[SevenNet-l3i5 (machine-learned potential)] Pd₈B₃C (P422, tetragonal), in the Co₈B₃C lattice (remark: without LO-TO splitting): highest zone-center phonon frequency = 724 cm-1
[r2SCAN meta-GGA] SrMg₂H₆ (P4/mmm, tetragonal), 4 GPa (remark: without LO-TO splitting): highest zone-center phonon frequency = 1969 cm-1
[PET-OMat-S (machine-learned potential)] Cu₃AsS₄ (P4̄3m, cubic), uniaxial strain ε = -1% along [110] (remark: without LO-TO splitting): highest zone-center phonon frequency = 312 cm-1
[r2SCAN meta-GGA] Na₄Ga₃Ge₃O₁₂Cl sodalite (remark: without LO-TO splitting): highest zone-center phonon frequency = 876 cm-1
[r2SCAN meta-GGA] AgGeSiP3 (Cm) (remark: without LO-TO splitting): highest zone-center phonon frequency = 503 cm-1
[GGA-PBEsol] Mo₂TiSi₃ (Amm2, orthorhombic), +1.5% uniaxial deformation along [010], cell otherwise fixed (remark: without LO-TO splitting): highest zone-center phonon frequency = 391 cm-1
[PET-MAD-S 1.6 (machine-learned potential)] β-HfMo₂O₈ (C2/c, monoclinic) (remark: without LO-TO splitting): highest zone-center phonon frequency = 977 cm-1
[GGA-PBEsol] TaLi₅Zn₄ (P4/mmm, tetragonal) (remark: without LO-TO splitting): highest zone-center phonon frequency = 360 cm-1
[PET-OMat-S (machine-learned potential)] MnFe₂Pt₂Pd (P4/mmm, tetragonal) (remark: without LO-TO splitting): highest zone-center phonon frequency = 236 cm-1
[r2SCAN meta-GGA] Zr2NiP (P21/m) (remark: without LO-TO splitting): highest zone-center phonon frequency = 351 cm-1
[SevenNet-l3i5 (machine-learned potential)] Rh2Co3Ni (C2/m), -1% uniaxial strain along [001] (remark: without LO-TO splitting): highest zone-center phonon frequency = 312 cm-1
[optB88-vdW] La2Rh (R-3m) (remark: without LO-TO splitting): highest zone-center phonon frequency = 130 cm-1
[r2SCAN meta-GGA] yavapaiite-type BaTi(PO₄)₂ (remark: without LO-TO splitting): highest zone-center phonon frequency = 1182 cm-1
[r2SCAN+U] Ba₃CrHf₂O₉ (C2/m, monoclinic) (remark: without LO-TO splitting): highest zone-center phonon frequency = 794 cm-1
[r2SCAN meta-GGA] KMgAsCl₆ (P312, trigonal), in the KMgSbCl₆ lattice (remark: without LO-TO splitting): highest zone-center phonon frequency = 289 cm-1
[r2SCAN meta-GGA] CsC₁₀ (Im3̄, cubic) (remark: without LO-TO splitting): highest zone-center phonon frequency = 1512 cm-1; vs experiment: CsC10 (Im-3): highest zone-centre phonon = 1480.5 cm⁻¹ (film, highest Raman-active mode, Raman scattering)